DFT results

In3PAs2 (P3m1) by LDA -> unit cell volume (6 atoms) 160.2 Å³
CaAgZn2 (Fm-3m) by MACE-MPA-0 (machine-learned potential) -> volume of the unit cell 317.3 Å³, number of formula units Z 4
CoSiO3 (P2_1) by r²SCAN+U -> unit cell volume 263.4 Å³, number of formula units Z 4
strontium manganese iron oxide Sr2MnFeO6 (P4/mmm) by PBEsol -> unit-cell volume 109.3 Å³, number of formula units Z 1, volume per atom 10.93 Å³
ilmenite-type KSbO3 by rev-vdW-DF2 -> volume of the unit cell (hexagonal axes) 468.9 Å³, number of atoms in the cell 30
Co-Ag compound CoAg (P-6m2) by PBEsol -> volume of the conventional unit cell 27.55 Å³, number of formula units Z 1
Sc2GeSe4 (Fd-3m) by HSE06 -> unit cell volume 1456 Å³, number of atoms in the cell 56, volume per atom 26.00 Å³
magnesium mercury oxide MgHg2O3 (Cmc2_1) by AM05 -> unit cell volume (24 atoms) 363.0 Å³
GaInAlBAs4 (Pm) by r²SCAN+rVV10 -> unit cell volume (8 atoms) 171.4 Å³
Al-W compound Al2W3 (C2/m) by EAM (force field) -> unit-cell volume (Z = 2) 170.7 Å³
Nb3WSTe7 (Pm) by rev-vdW-DF2 -> cell volume (Z = 1) 303.8 Å³
ZrHf2GeO8 (C2/m) by r2SCAN -> unit-cell volume (24 atoms) 281.1 Å³
AgBa4LiNa2Te4F4 (P-4m2) by r²SCAN+rVV10 -> cell volume (Z = 1) 411.0 Å³
La-Au-Ga compound LaAuGa2 (Cmcm) by r2SCAN -> cell volume V (16 atoms) 335.4 Å³, volume per atom 20.96 Å³
Sc-Ir-In compound Sc3Ir2In (P4/mmm) by vdW-DF3-opt1 -> cell volume 109.2 Å³, number of atoms in the cell 6, volume per atom 18.21 Å³
Rb2BrCl (P4/mmm) by PBEsol -> unit cell volume 126.7 Å³, number of atoms in the cell 4, volume per atom 31.68 Å³